DFT results

Formula, Symmetry, Theory, Remark, Result
perovskite CrInO3, -, optB88-vdW, not the ground state, magnetic moment per formula unit 3.0 μB
CoAgCuCa2O2S2, I-4m2, HSE, another spin order may be lower, net magnetic moment per f.u. 2.96 Bohr magnetons
Ga6V10N, P-31m, r²SCAN, -, total spin moment 0.36 μB/formula unit
ErFe2Ga2C, P4/mmm, r²SCAN, 4f moments left out, total spin moment 0.00 μB/formula unit
IrSeI, C2/m, r²SCAN+rVV10, -, magnetic moment 0.00 μB per formula unit
Zn4Cd2Ba, I4/mmm, r²SCAN, -, magnetic moment 0.00 μB/formula unit
Cu9Ag2AlNi3, Cm, LDA, -, total moment μ_tot 0.00 μB per formula unit
Sc2CuN, R-3m, r²SCAN, -, total moment μ_tot 0.00 μB per formula unit